Calculated properties

According to DFT-r2SCAN, Th₂Cd₃Sn₃ in Pmmm, orthorhombic has an average Bader charge of Th of 1.47 e, an average Bader charge of Cd of -0.30 e and an average Bader charge of Sn of -0.68 e.